## K₂PO₃F(101) surface [Pnma], terminated by 2 O over K
r2SCAN results
occupied surface-state level above the bulk VBM: 0.65 eV
energy of the lowest unoccupied surface state below the CBM: 0.60 eV
tensile surface stress τ averaged over in-plane directions: 0.1 N/m

## mullite-type Al₂Ga₂Bi₂O₉(010) surface, terminated by Bi (out of BiGa) over 2 O, Ga (out of BiGa) and O
r2SCAN results
occupied surface-state level above the bulk VBM: 0.38 eV
tensile surface stress τ averaged over in-plane directions: 1.5 N/m

## VScO₄(010) surface [Cmcm], terminated by a half-occupied layer of Sc over 2 O
r2SCAN results
occupied surface-state level above the bulk VBM: 0.32 eV
tensile surface stress τ averaged over in-plane directions: -1.2 N/m

## Al(OH)₂I·2H₂O(110) surface [C2/c], terminated by H over I
r2SCAN+rVV10 results
occupied surface-state level above the bulk VBM: 0.42 eV
tensile surface stress τ averaged over in-plane directions: 0.6 N/m

## Bi3In5S12 [C2/m], (20-1) surface, ending in half a plane of In over 2 S
r2SCAN results
occupied surface-state level above the bulk VBM: 0.47 eV
tensile surface stress τ averaged over in-plane directions: 0.4 N/m

## ceria (CeO₂), (110)-oriented surface, terminated by a half-occupied layer of CeO₂ over CeO₂
r2SCAN results
occupied surface-state level above the bulk VBM: 0.14 eV
tensile surface stress τ averaged over in-plane directions: 1.9 N/m

## CuCaP₂O₇(001) surface [P2₁/c], terminated by O over Ca
r2SCAN results
occupied surface-state level above the bulk VBM: 0.17 eV
energy of the lowest unoccupied surface state below the CBM: 0.16 eV
tensile surface stress τ averaged over in-plane directions: 0.0 N/m

## rutile-type MgH₂(100) surface, terminated by H over Mg
r2SCAN results
occupied surface-state level above the bulk VBM: 0.56 eV
tensile surface stress τ averaged over in-plane directions: 0.6 N/m